GW (G0W0@LDA) run on Al₃AsSb₂ [P3m1], -3% uniaxial strain along [0001] finished: calculated smallest direct gap = 0.622 eV